DFT results

Within HSE06+SOC, holes in Ba4HfO6 (R-3c) is found to have a Seebeck coefficient at 900 K (doping 1e+18 per cm³) of 756 μV/K, a Seebeck coefficient at 900 K (doping 1e+19 per cm³) of 557 μV/K, a Seebeck coefficient at 900 K (doping 1e+20 per cm³) of 361 μV/K and a Seebeck coefficient at 900 K (doping 1e+21 per cm³) of 180 μV/K.
Cs$_2$MnSO$_4$F$_3$ (P2$_1$/c, #14) was studied in r²SCAN+U, where its nearest neighbours (S–O) equals 1.46 Å, its nearest neighbours (Mn–F) equals 1.83 Å and its nearest neighbours (Cs–F) equals 2.97 Å.
Within PBEsol, the (11$\bar{2}$0) facet of ZnCaGe (P6$_3$/mmc, #194) (6.4 Å film) is found to have a surface energy of 1.20 J/m².
Within PBEsol, the point defect Sn$_\text{Sb}$ in Sc$_2$AsSb (R$\bar{3}$m, #166) (1 in 7) is found to have a density of states within about 0.4 eV of the Fermi level of 0.295 states/eV per atom.
Zn$_4$Pt$_3$Mn (I4/mmm, #139) was studied in r²SCAN+SOC, where its magnetic anisotropy constant equals -2.82 MJ/m³, its magnetic anisotropy energy equals -2.0 meV per magnetic atom and its spin magnetisation equals 0.39 T.
NiCdPbO$_4$ (Imma, #74) was studied in r²SCAN+U, where its largest spin moment within a sphere equals 1.70 μB and its best other order less best altermagnet equals -7.6 meV per magnetic atom.
A neutral Sc vacancy (site 4 of 4) in Sc7AlN8 (Pmmm) (32-atom cell, from the pure elements) was studied in HSE06 (remark: doubtful: it includes the strain energy of another functional's geometry), where its formation energy equals 11.12 eV.
double perovskite TmSr$_2$SbO$_6$ (at 600 K) was studied in r2SCAN, where its median free path (heat carriers) equals 14 nm, its median speed (heat carriers) equals 2.9 km/s and its median lifetime (heat carriers) equals 4.5 ps.
bismuth magnesium titanate (Bi$_2$MgTiO$_6$) (P1, #1) was studied in r2SCAN, where its elastic constant (C44) equals 39.4 GPa, its elastic constant (C55) equals 38.4 GPa, its elastic constant (C66) equals 39.8 GPa, its elastic constant (C14) equals -0.9 GPa, its elastic constant (C15) equals 15.9 GPa and its elastic constant (C16) equals -4.0 GPa.
ZrNb2N (P4/nmm) was studied in BEEF-vdW, where its reflectance at 589 nm equals 60.40 %, its refractive index at 589 nm equals 2.671, its extinction coefficient at 589 nm equals 3.675, its refractive index at 193 nm equals 1.491 and its extinction coefficient at 193 nm equals 2.292.
Recoil-free γ-ray resonance absorption by neptunium-237 in PuNp$_3$Rb$_4$O$_{12}$ (C2/m, #12) was studied in r2SCAN, where its mean isomer shift against NpAl2 equals -43 mm/s.
Within HSEsol, BaSbAs (Amm2) is found to have a calculated band gap of 0.00 eV.
Ca$_2$Ba$_2$SbAsO (I4mm, #107) (at 300 K) was studied in r²SCAN+rVV10, where its lattice thermal conductivity equals 3.2 W/(m K), its isotopically pure lattice thermal conductivity equals 3.2 W/(m K), its lattice thermal conductivity in 100 nm grains equals 2.0 W/(m K), its lattice thermal diffusivity equals 2.3 mm²/s, its isochoric heat capacity equals 1.38 MJ/(m³ K) and its heat capacity weighted anharmonic linewidth percent of frequency equals 2.4.
Within r²SCAN+D3(BJ)-ATM, Rb$_2$Cs$_2$OI$_2$ (I4/mmm, #139) is found to have a calculated band gap of 1.66 eV.
The point defect Ge$_\text{N}$ in magnesium germanium nitride (MgGeN$_2$) (Cm, #8) (site 2a at 0.2 0 0.09) was studied in DD-RSH-CAM (remark: further charges may be stable), where its transition level above valence band (+3/+2) equals 0.04 eV, its transition level below conduction band (+3/+2) equals 3.35 eV, its transition level above valence band (+2/+1) equals 0.65 eV, its transition level below conduction band (+2/+1) equals 2.75 eV, its transition level above valence band (+1/0) equals 1.20 eV and its transition level below conduction band (+1/0) equals 2.20 eV.
AgAlO2 (P63/mmc) (+1.5% biaxial strain in the (11-20) plane, other dimensions held) was studied in r2SCAN, where its lowest optical phonon at the zone centre (negative if imaginary) equals 55.68 cm⁻¹, its mean electronic relative permittivity equals 5.335 and its long-wavelength refractive index (mean over directions) equals 2.310.
Within r2SCAN, IrY$_6$O$_{12}$ (R$\bar{3}$, #148) is found to have a density of 5.95 g/cm³, an energy above competing phases of -24 meV/atom and a cohesive energy of 6.73 eV/atom.
Within r2SCAN, ZrHfSi (P$\bar{6}$2m, #189) is found to have an elastic constant (C11) of 262 GPa, an elastic constant (C12) of 77.7 GPa, an elastic constant (C13) of 94.2 GPa, an elastic constant (C33) of 202 GPa and an elastic constant (C44) of 101 GPa.
the In$_{0.0625}$Al$_{0.5}$Ga$_{0.4375}$N/aluminum nitride interface grown on Al$_{0.375}$Ga$_{0.625}$N(0001) was studied in HSE06+SOC (remark: this method failed a lab check: barrier for holes), where its hole barrier from the first layer into the second equals 0.400 eV.
Within r2SCAN, KCdAu$_3$C$_6$N$_6$ (P312, #149) is found to have a rms displacement at 298 K (C, c) of 0.141 Å, a rms displacement at 298 K (C, perpendicular to c) of 0.191 Å, a rms displacement at 298 K (N, c) of 0.150 Å and a rms displacement at 298 K (N, perpendicular to c) of 0.206 Å.
Within r2SCAN, gadolinium dioxycarbonate (Gd$_2$O$_2$(CO$_3$)) (Cmcm, #63) is found to have a bulk modulus of 134 GPa.
Within r2SCAN, Co$_3$Fe$_4$ (C2/m, #12) is found to have a volume of 11.4 Å³ per atom.
Cu3CeBi2 (P-3m1, trigonal) was studied in HISS, where its volume equals 21.7 Å³ per atom.
Within r2SCAN, Ga$_5$Rh$_6$Hf (Cmmm, #65) is found to have a states at the Fermi level of 0.27 per eV per atom.